First-principles data

Formula	Space group	Functional	Remark	Result
hexagonal Sc₂Zr₃Si₃C	P6₃/mcm	r²SCAN	-	unit cell volume 310.9 Å³; number of atoms in the cell 18
MnV2Te4	Cm	PET-OMat-S (machine-learned potential)	doubtful: it relaxed to a cell whose proportions differ from the given one's by over 8%	unit cell volume 345.9 Å³; number of atoms in the cell 14; volume per atom 24.71 Å³
monoclinic LiScTiCoCu₂Al₃	Pm	GGA-PBEsol	-	unit cell volume (9 atoms) 128.5 Å³
Hg7S4Se3	R3m	LDA	-	unit cell volume (hexagonal axes, Z = 3) 1100 Å³
Mg2ZnO3	Pmmm	MACE-MPA-0 (machine-learned potential)	-	unit cell volume 118.0 Å³; number of formula units Z 2
tetragonal LiGdCr₂O₈	I4̄m2	r²SCAN	-	unit cell volume (Z = 2) 312.5 Å³
rhombohedral PtZr₂S₃Se₃	R3	vdW-DF-cx	-	unit cell volume (hexagonal axes, Z = 3) 608.5 Å³; volume per atom 22.54 Å³
Nb2V2CN3	P3m1	GGA-PBEsol	-	unit cell volume 76.30 Å³; number of atoms in the cell 8; volume per atom 9.537 Å³
cubic MgYAu₄	F4̄3m	HSE12s	-	unit cell volume (Z = 4) 483.7 Å³
orthorhombic TiCu₄Al	Cmmm	r2SCAN+SOC	-	unit cell volume (12 atoms) 151.8 Å³
monoclinic Cd₂ZnSe₃	Cc	HSE06	-	unit cell volume 645.4 Å³; number of formula units Z 4; volume per atom 26.89 Å³
hexagonal Pd₃Sn	P6̄m2	LDA	-	unit cell volume (4 atoms) 64.45 Å³
rhombohedral AuInO₂	R3̄m	GGA-PBEsol	-	unit cell volume (hexagonal axes, Z = 3) 175.6 Å³; volume per atom 14.63 Å³
Al3Pb	Pm-3m	GGA-PBEsol	-	unit cell volume 82.73 Å³; number of formula units Z 1; volume per atom 20.68 Å³
Rb2SnO3	Cmc21	GGA-PBE	-	unit cell volume (24 atoms) 481.2 Å³
C5H8BrIN2OTe	P-1	SevenNet-l3i5+D3(BJ) (machine-learned potential)	-	unit cell volume (Z = 2) 511.0 Å³